Calculated properties

Q: What does r2SCAN meta-GGA give for LaYBrCl₂ (No. 12)?
A: The volume of the conventional unit cell is 616.6 Å³ and the number of formula units Z is 4.

Q: What does MACE-MPA-0 (machine-learned potential) give for Sn₄Ge₂STe₅ (No. 156)?
A: The volume of the conventional unit cell (Z = 1) is 364.0 Å³.

Q: What does MACE-MPA-0 (machine-learned potential) give for V₄W₄Sn (No. 44)?
A: The volume of the conventional unit cell (Z = 2) is 278.8 Å³ and the volume per atom is 15.49 Å³.

Q: What does r²SCAN+U give for Ca₂NiIrO₆ (No. 14)?
A: The volume of the conventional unit cell is 226.8 Å³ and the number of formula units Z is 2.

Q: What does r²SCAN+rVV10 give for In₃Bi₂SbS₆ (No. 8)?
A: The volume of the conventional unit cell is 639.9 Å³, the number of atoms in the cell is 24 and the volume per atom is 26.66 Å³.

Q: What does r²SCAN+rVV10 give for β-magnesium dichloride (No. 164)?
A: The volume of the conventional unit cell (Z = 1) is 66.24 Å³.

Q: What does EAM (force field) give for Cu₃Ni (No. 194)?
A: The volume of the conventional unit cell is 94.33 Å³, the number of formula units Z is 2 and the volume per atom is 11.79 Å³.

Q: What does r2SCAN meta-GGA give for TaPt₆Ga (No. 123)?
A: The volume of the conventional unit cell is 122.6 Å³ and the number of atoms in the cell is 8.

Q: What does r2SCAN meta-GGA give for CrRh₂Pt (No. 119)?
A: The volume of the conventional unit cell (8 atoms) is 112.0 Å³ and the volume per atom is 14.00 Å³.

Task: estimate the r²SCAN+rVV10 result for Bi3SbTe6 (P21/m).
Answer: volume of the conventional unit cell (20 atoms) 711.8 Å³ and volume per atom 35.59 Å³

Task: estimate the r²SCAN+SOC result for CuSbTe₂ (copper antimony ditelluride) (No. 166).
Answer: volume of the conventional unit cell (hexagonal axes) 308.0 Å³, number of formula units Z 3 and volume per atom 25.67 Å³

Q: What does rigid-ion Morse (force field) give for GeSiO4 (C2)?
A: The volume of the conventional unit cell (24 atoms) is 391.4 Å³ and the volume per atom is 16.31 Å³.

Task: estimate the r²SCAN+rVV10 result for NaRuAs (No. 129).
Answer: volume of the conventional unit cell (6 atoms) 112.6 Å³ and volume per atom 18.77 Å³

Q: What does r2SCAN meta-GGA give for La2W3O12 (C2/c)?
A: The volume of the conventional unit cell (68 atoms) is 1035 Å³.

Q: What does r2SCAN meta-GGA give for Sm₄Pd₁₀In₂₁ (No. 12)?
A: The volume of the conventional unit cell (70 atoms) is 1483 Å³.

Q: What does PET-OMat-S (machine-learned potential) give for Rh₂Ga₂Sn (No. 164)?
A: The volume of the conventional unit cell (Z = 1) is 88.02 Å³.

Q: What does GGA-PBE give for L10 NiPt?
A: The volume of the conventional unit cell (2 atoms) is 26.78 Å³.

Task: estimate the CHGNet 0.3.0 (machine-learned potential) result for ZrN (zirconium mononitride) (No. 194).
Answer: volume of the conventional unit cell (4 atoms) 48.91 Å³

Task: estimate the MACE-MPA-0 (machine-learned potential) result for LuSc₃Ti₂Co₆ (No. 8).
Answer: volume of the conventional unit cell (24 atoms) 356.6 Å³

Q: What does r2SCAN meta-GGA give for SnHg₂ZnTe₄ (No. 115)?
A: The volume of the conventional unit cell (Z = 1) is 287.6 Å³.

Task: estimate the r2SCAN meta-GGA result for YFeAl (Imma).
Answer: volume of the conventional unit cell (Z = 4) 224.0 Å³

Q: What does GGA-PBE give for SnSi₅C₂Ge₄ (No. 8)?
A: The volume of the conventional unit cell is 448.8 Å³ and the number of formula units Z is 2.

Q: What does r2SCAN meta-GGA give for Cu₄Re₆Te₃S₈ (No. 167)?
A: The volume of the conventional unit cell (hexagonal axes, Z = 6) is 2819 Å³.

Task: estimate the r2SCAN meta-GGA result for SnSi₅Ge₂C₄ (No. 6).
Answer: volume of the conventional unit cell 180.2 Å³ and number of formula units Z 1

Task: estimate the MACE-MPA-0 (machine-learned potential) result for Cs₂CuAuBr₆ (No. 139).
Answer: volume of the conventional unit cell 715.3 Å³ and number of formula units Z 2

Q: What does r2SCAN meta-GGA give for Ti₅VSb₂ (No. 115)?
A: The volume of the conventional unit cell is 138.4 Å³, the number of atoms in the cell is 8 and the volume per atom is 17.30 Å³.

Q: What does vdW-DF3-opt1 give for Br (C2/m)?
A: The volume of the conventional unit cell is 122.7 Å³, the number of atoms in the cell is 4 and the volume per atom is 30.66 Å³.

Task: estimate the optB88-vdW result for HfSn₃Se₈ (No. 164).
Answer: volume of the conventional unit cell 324.6 Å³, number of atoms in the cell 12 and volume per atom 27.05 Å³

Task: estimate the MACE-MPA-0 (machine-learned potential) result for Th₂PO₂I (No. 99).
Answer: volume of the conventional unit cell 131.3 Å³, number of atoms in the cell 6 and volume per atom 21.89 Å³

Task: estimate the r2SCAN meta-GGA result for TiNb₆Mn₂ (No. 12).
Answer: volume of the conventional unit cell 304.2 Å³ and number of formula units Z 2

Q: What does PET-OMat-S (machine-learned potential) give for MnRhPtGa (F-43m)?
A: The volume of the conventional unit cell is 231.7 Å³ and the number of atoms in the cell is 16.

Q: What does r2SCAN meta-GGA give for Lu₂Mo₃O₁₂ (lutetium molybdate) (No. 113)?
A: The volume of the conventional unit cell is 551.1 Å³ and the number of formula units Z is 2.